| Compound | Space group | System | Functional | Remark | Result | experiment |
|---|---|---|---|---|---|---|
| body-centered cubic vanadium (V) | - | - | PBEsol | - | mean linear thermal expansion coefficient at 300 K 8.135 10⁻⁶/K; mean Grüneisen parameter at 300 K 1.541; heat capacity at constant pressure at 300 K 24.59 J/(mol K); entropy at 298.15 K 30.00 J/(mol K) | linear thermal expansion coefficient 8.3 10⁻⁶/K (bcc, 273 to 373 K), Grüneisen parameter 1.29 (at normal volume (V/V0 = 1)), heat capacity 25.6 J/(mol K) (bcc, 293 K), standard entropy 7.05 cal/(mol K) (bcc, 298 K) |
| Ca3PdZn | P2_1/m | - | r2SCAN | - | energy above hull 36 meV/atom; cohesive energy 2.76 eV/atom; states at Fermi level 0.64 per eV per atom; unenhanced Sommerfeld coefficient 7.60 mJ/(mol K²); density 3.55 g/cm³ | - |
| Y3BC3 | P4/mmm | - | r2SCAN | - | energy above hull 10 meV/atom; cohesive energy 6.49 eV/atom; states at Fermi level 0.16 per eV per atom; unenhanced Sommerfeld coefficient 2.59 mJ/(mol K²); density 4.87 g/cm³ | - |
| LaZrOx glass (La:Zr = 57:43) | - | - | r2SCAN+rVV10 | a learned potential made the glass | vibrational entropy at 300 K 2.80 k_B per atom; zero-point energy 56.8 meV/atom | - |
| Ag5Au6Zn | Cmmm | - | r2SCAN | - | energy above hull 12 meV/atom; cohesive energy 3.12 eV/atom; states at Fermi level 0.28 per eV per atom; unenhanced Sommerfeld coefficient 7.8 mJ/(mol K²); density 14.46 g/cm³; formation energy with spin-orbit coupling -0.094 eV/atom | - |
| ZrTiCuIn | P4mm | - | PBEsol+DMFT | - | electronic heat capacity coefficient γ 8.668 mJ/(mol K²) | - |
| Mn5Al | Cmmm | - | r2SCAN | - | energy above hull 17 meV/atom; cohesive energy 3.40 eV/atom; states at Fermi level 0.59 per eV per atom; unenhanced Sommerfeld coefficient 8.40 mJ/(mol K²); density 5.68 g/cm³ | - |
| Rb3AlF7 | P4/mbm | - | r2SCAN | - | energy above hull 56 meV/atom; cohesive energy 4.15 eV/atom; states at Fermi level 0.96 per eV per atom; unenhanced Sommerfeld coefficient 24.9 mJ/(mol K²); density 3.74 g/cm³ | - |
| Rh6Al2B | Fm-3m | - | PBEsol+DMFT | - | electronic heat capacity coefficient γ 18.189 mJ/(mol K²) | - |
| Eu3InO | Pm-3m | - | r2SCAN+rVV10 | - | energy above hull 0.0 meV/atom; cohesive energy 4.10 eV/atom; states at Fermi level 1.80 per eV per atom; unenhanced Sommerfeld coefficient 21.15 mJ/(mol K²); density 7.81 g/cm³ | - |
| Ba2GaAsO | P2_1/m | - | r2SCAN+rVV10 | - | vibrational entropy (50 K) 31.0 J/(mol K); vibrational entropy (100 K) 80.0 J/(mol K); vibrational entropy (200 K) 149.5 J/(mol K); vibrational entropy (298 K) 195.0 J/(mol K); vibrational entropy (600 K) 279.0 J/(mol K); vibrational entropy (1000 K) 342.0 J/(mol K) | - |
| TaRhCoPt | Pmmm | +0.5% uniaxial strain along [001] | PBEsol+DMFT | - | electronic heat capacity coefficient γ 13.024 mJ/(mol K²) | - |
| LiCaAs | Pnma | - | r2SCAN | - | vibrational entropy (50 K) 6.0 J/(mol K); vibrational entropy (100 K) 24.9 J/(mol K); vibrational entropy (200 K) 60.0 J/(mol K); vibrational entropy (298 K) 85.5 J/(mol K); vibrational entropy (600 K) 135.0 J/(mol K); vibrational entropy (1000 K) 172.5 J/(mol K) | - |
| Pt3Mn4 | R3 | at 15 GPa | PBEsol+DMFT | not the ground state | electronic heat capacity coefficient γ 65.520 mJ/(mol K²) | - |
| LaRh3Al2 | P6/mmm | - | r2SCAN | - | energy above hull 94 meV/atom; cohesive energy 5.53 eV/atom; states at Fermi level 0.52 per eV per atom; unenhanced Sommerfeld coefficient 7.32 mJ/(mol K²); density 7.97 g/cm³ | - |
| Ba2AuZn3In4 | P-4m2 | - | r2SCAN | - | energy above hull 62 meV/atom; cohesive energy 2.60 eV/atom; states at Fermi level 0.46 per eV per atom; unenhanced Sommerfeld coefficient 10.9 mJ/(mol K²); density 7.26 g/cm³; formation energy with spin-orbit coupling -0.449 eV/atom | - |